DFT results

the bismuth gallium oxide BiGaO3 (space group No. 54) was studied in PBEsol (remark: without LO-TO splitting), where its highest-frequency Γ mode without LO–TO splitting equals 704 cm-1.